Calculated properties

| Formula | Symmetry | Case | Functional | Result |
|---|---|---|---|---|
| C10H18MnN2O8 | P2_1/c | - | r2SCAN+rVV10 | mean force-constant self-term for N 779 N/m; mean force-constant self-term for H 231 N/m; mean force-constant self-term for Mn 144 N/m; mean force-constant self-term for C 836 N/m; mean force-constant self-term for O 441 N/m |
| NbAgCs2Se4 | Fddd | Se 3d5/2 core level | HSE | binding energy EB (E_VBM = 0) 52.21 eV |